Simulation summary

With r²SCAN, we obtain for Al1 O4 W1 [Pmmm] a cell volume V of 122.8 Å³, a number of formula units Z of 2 and a volume per atom of 10.23 Å³. Calculations on Al1 C1 Ti3 [Cmcm] with r²SCAN yield a unit cell volume of 287.0 Å³ and a number of atoms in the cell of 20. With MACE-MPA-0+D3(BJ) (machine-learned potential), we obtain for Mo3SeS5 [Cm] a unit cell volume (18 atoms) of 323.7 Å³. With PBE+U, we obtain for zircon-type neodymium vanadate a cell volume (24 atoms) of 359.5 Å³ and a volume per atom of 14.98 Å³. With PBE+D3(BJ), we obtain for In1 Li1 [Pm-3m] a unit cell volume (Z = 1) of 36.58 Å³. With r²SCAN, we obtain for As3 Cd3 La1 [Ama2] a unit cell volume (Z = 4) of 738.9 Å³. With GGA-PBEsol, we obtain for Fe1 Hg1 Pd6 [P4/mmm] a unit cell volume of 118.8 Å³, a number of atoms in the cell of 8 and a volume per atom of 14.85 Å³. Calculations on Y3AsS2 [Immm] with GGA-PBEsol yield a cell volume of 258.0 Å³ and a number of atoms in the cell of 12. With r²SCAN, we obtain for Al1 In6 N7 [I-4m2] a unit cell volume (28 atoms) of 413.1 Å³. Calculations on Ge1 Pd1 S3 [Pmma] with HSE yield a volume of the unit cell of 277.9 Å³, a number of formula units Z of 2 and a volume per atom of 27.79 Å³. With r²SCAN, we obtain for Mg4PtPdGe2 [P-6m2] a volume of the conventional unit cell of 141.7 Å³ and a number of formula units Z of 1. With r²SCAN+U, we obtain for Cr1 Mn2 O6 Sb1 [P21/c] a volume of the unit cell (20 atoms) of 212.8 Å³.